With DFT (PBEsol), we obtain for Al2HF5 [C2] a unit-cell volume of 171.6 Å³, a number of formula units Z of 2 and a volume per atom of 10.72 Å³.

With DFT-LDA, we obtain for HfZn2Ga [P4/mmm] a unit-cell volume (4 atoms) of 60.87 Å³.

With DFT (PBE), we obtain for Ba2Ca3AuBi3 [P63/mcm] a unit-cell volume (18 atoms) of 635.9 Å³ and a volume per atom of 35.33 Å³.

With DFT-LDA, we obtain for 1T-HfSe2 [P-3m1] a unit-cell volume (3 atoms) of 69.69 Å³.